According to PET-OMat-S (machine-learned potential), Co2Ag [I4/mmm] has a unit cell volume (6 atoms) of 79.55 Å³.

According to r²SCAN, BaRuO3 [Cmcm] has a unit cell volume (20 atoms) of 367.0 Å³.

According to MACE-MPA-0 (machine-learned potential), Mn4AlZn3 [I4/mmm] has a unit cell volume of 215.5 Å³ and a number of formula units Z of 2.

At the GGA-PBEsol level, LaScO3 [P3m1] shows a unit cell volume (5 atoms) of 67.77 Å³.

According to r²SCAN+rVV10, Ca2IrCu [R3m] has a unit cell volume (hexagonal axes) of 320.2 Å³, a number of atoms in the cell of 12 and a volume per atom of 26.68 Å³.

According to r²SCAN, Sc6MgHf [P4/mmm] has a unit cell volume of 193.9 Å³ and a number of formula units Z of 1.

According to GGA-PBEsol, Cu2ZnO4 [Fd-3m] has a unit cell volume of 568.4 Å³ and a number of atoms in the cell of 56.

At the GGA-PBEsol level, Zr3VN [C2/m] shows a unit cell volume (20 atoms) of 343.5 Å³.

At the HSE06+D3 level, Na3MoO4Cl [P4/nmm] shows a unit cell volume of 284.9 Å³ and a number of formula units Z of 2.

According to GGA-PBEsol, BaSrTi2O6 [P4/mmm] has a unit cell volume of 122.4 Å³, a number of atoms in the cell of 10 and a volume per atom of 12.24 Å³.

According to SCAN, In4NPAs2 [P-4m2] has a unit cell volume (Z = 1) of 190.5 Å³.

At the rev-vdW-DF2 level, SrPtN [P42/mmc] shows a unit cell volume (6 atoms) of 112.3 Å³ and a volume per atom of 18.71 Å³.